Calculated properties

[r2SCAN meta-GGA] monoclinic Li2MoF5 (C2/m, monoclinic): unit cell volume = 196.0 Å³, number of atoms in the cell = 16
[r2SCAN meta-GGA] tetragonal Mg2Au3Bi (P4/mmm, tetragonal): unit cell volume (Z = 1) = 118.5 Å³
[HSE06 hybrid DFT] Sr3AsP2 (P-62m): unit cell volume (Z = 2) = 351.1 Å³, volume per atom = 29.26 Å³
[HSE06 hybrid DFT] tetragonal Cs2SF2Br4 (I4/mmm, tetragonal): unit cell volume = 605.5 Å³, number of formula units Z = 2
[r2SCAN+D4] monoclinic N2S3O2·H2O (Cm, monoclinic): unit cell volume (20 atoms) = 282.4 Å³
[MACE-MPA-0 (machine-learned potential)] ScIn2AuO6 (P-1): unit cell volume = 126.3 Å³, number of formula units Z = 1
[SevenNet-0+D3(BJ) (machine-learned potential)] rhombohedral MgZnSi2O6 (R3, rhombohedral): unit cell volume (hexagonal axes) = 269.0 Å³, number of formula units Z = 3
[r2SCAN meta-GGA] hexagonal NaTe (P6_3/mmc, hexagonal): unit cell volume (8 atoms) = 256.4 Å³, volume per atom = 32.05 Å³